Computed values

| formula | space group | system | theory | lowest Γ-point phonon frequency excluding acoustic modes (imaginary reported as negative) [cm^-1] |
|---|---|---|---|---|
| WMo3SSe7 | P3m1 | at 4.5 GPa | rVV10 | 23.90 |
| potassium silver zinc oxide (KAgZn₃O₄) | Cm | - | PBEsol | -73.38 |
| SrCaPt₃Zn intermetallic | R3m | - | HSE06 | 81.19 |
| tin silicide (SnSi₅) | P3m1 | - | GFN1-xTB (tight binding) | 51.84 |
| InGeBiS | P3m1 | - | r2SCAN+D3(BJ) | 41.87 |
| Sn₂Mg₃S₃Te₂ | R3m | - | PET-OMAD-S (machine-learned potential) | 40.03 |
| TiSnSe₂Te₂ | P3m1 | - | rVV10 | 18.97 |
| TiAs₂S₆ | R3 | - | BEEF-vdW | 89.67 |